Computed values

Crystal, Space group, Theory, Result
orthorhombic Ba2AgO3, #71, DFT-r2SCAN, unit cell volume (12 atoms) 218.1 Å³
orthorhombic CaSm2BeO5, #62, DFT-HSE06, unit cell volume (36 atoms) 418.3 Å³; volume per atom 11.62 Å³
Cd3PbS4, Amm2, AM05, unit cell volume 441.2 Å³; number of formula units Z 2
Mn2Pt5Al, Pbam, DFT-r2SCAN, unit cell volume (Z = 2) 236.5 Å³
rhombohedral K5LiSb2, #166, optB86b-vdW, unit cell volume (hexagonal axes) 887.0 Å³; number of atoms in the cell 24
rhombohedral CsSbTe2, #160, DFT-r2SCAN, unit cell volume (hexagonal axes) 479.2 Å³; number of atoms in the cell 12
orthorhombic K2CuBr, #63, B3LYP, unit cell volume (Z = 4) 611.2 Å³
rhombohedral Ag2PbGeCl6, #146, DFT-r2SCAN, "unit cell volume (hexagonal axes, 30 atoms) 832.9 Å³"